## MgNi2IrC (P4/mmm)
r2SCAN meta-GGA results
intensity reflection coefficient at 450 nm: 43 %
intensity reflection coefficient at 550 nm: 49 %
intensity reflection coefficient at 633 nm: 51 %
intensity reflection coefficient at 650 nm: 51 %

## LaRh6Sn3Si (P-6m2)
r2SCAN meta-GGA results
V/N: 17 A^3/atom